Calculated properties

Formula	Space group	Method	Strongest infrared line [cm-1]	Strongest infrared line's intensity [km/mol]	Total infrared intensity [km/mol]	Highest polar longitudinal frequency [cm-1]
K3NbS4	Pnma	r2SCAN+rVV10 and r2SCAN	440	464	1767	472
Sc2Mo3O12	Pbcn	r²SCAN	825	3159	20371	1008
Rb2Te2	No. 189	r2SCAN+rVV10 and r2SCAN	94	66.8	132	112
Sr3Ti2MoO9	No. 12	r2SCAN+U and PBEsol+U	283	3827	27788	817
Hf2(AsO4)2(SO4)	No. 9	r²SCAN	862	2042	17105	1227
Ba(H2PO2)2	No. 68	r2SCAN+rVV10 and r2SCAN	1146	792	4497	2429
Hf2ON2	No. 1	r²SCAN	290	816	7836	797
CaPtIrO6	No. 163	r2SCAN and HSE06	531	4176	8093	674